compound  symmetry  method  result
MgAlF5  C2/c  DFT (r2SCAN)  volume of the unit cell 312.5 Å³; number of formula units Z 4
InCu  P63/mmc  DFT (r2SCAN)  unit cell volume (4 atoms) 74.44 Å³; volume per atom 18.61 Å³
WGeSi  Cmmm  MS0  unit cell volume (Z = 4) 168.8 Å³; volume per atom 14.06 Å³
Tl₃PO₄  P6₃, No. 173  DFT (r2SCAN)  unit-cell volume (Z = 2) 317.1 Å³